Computed values

Fe3 O20 P6 in C2221, orthorhombic
functional: r²SCAN+U
occupation n_3d per Fe atom: 5.6
occupied Fe 3d band center relative to the valence band maximum: -5.65 eV
occupation n_3p per P atom: 1.1
occupied P 3p band center relative to the valence band maximum: -5.50 eV
occupation n_2p per O atom: 5.0
occupied O 2p band center relative to the valence band maximum: -3.03 eV

Nb4 Zn5 in I4/mmm, tetragonal
functional: DFT (r2SCAN)
occupation n_4d per Nb atom: 4.6
DOS-weighted average of E − EF over occupied Nb 4d states: -1.83 eV
occupation n_3d per Zn atom: 9.9
DOS-weighted average of E − EF over occupied Zn 3d states: -7.19 eV

Au2 La1 Y1 in Amm2, orthorhombic
functional: DFT (r2SCAN)
occupation n_5d per La atom: 2.3
DOS-weighted average of E − EF over occupied La 5d states: -2.43 eV
occupation n_4f per La atom: 0.2
DOS-weighted average of E − EF over occupied La 4f states: -2.25 eV
occupation n_4d per Y atom: 2.0
DOS-weighted average of E − EF over occupied Y 4d states: -2.15 eV

3R-Ta2CS2 in R-3m
functional: r²SCAN+rVV10
occupation n_5d per Ta atom: 3.8
occupation n_2p per C atom: 3.4
DOS-weighted average of E − EF over occupied C 2p states: -5.11 eV
occupation n_3p per S atom: 4.4
DOS-weighted average of E − EF over occupied S 3p states: -3.71 eV

Ag1 Al1 Ca1 Ga2 in I-4m2, tetragonal
functional: DFT (r2SCAN)
occupation n_4d per Ag atom: 9.7
DOS-weighted average of E − EF over occupied Ag 4d states: -5.29 eV
occupation n_4s per Ga atom: 1.2
DOS-weighted average of E − EF over occupied Ga 4s states: -6.79 eV
occupation n_4p per Ga atom: 2.7
DOS-weighted average of E − EF over occupied Ga 4p states: -2.64 eV

In1 Rh4 Sc3 in R-3m, rhombohedral
functional: DFT (r2SCAN)
occupation n_5p per In atom: 2.3
DOS-weighted average of E − EF over occupied In 5p states: -3.51 eV

Ba2 N5 Nb1 W1 in Cmc21, orthorhombic
functional: DFT (r2SCAN)
occupation n_5p per Ba atom: 5.9
occupied Ba 5p band center relative to the valence band maximum: -11.61 eV
occupation n_4d per Nb atom: 3.2
occupied Nb 4d band center relative to the valence band maximum: -2.67 eV
occupation n_5d per W atom: 3.6
occupied W 5d band center relative to the valence band maximum: -3.88 eV

Ag2 Mg2 O6 Te1 in C2/m, monoclinic
functional: DFT (r2SCAN)
occupation n_2p per O atom: 5.2
occupied O 2p band center relative to the valence band maximum: -3.53 eV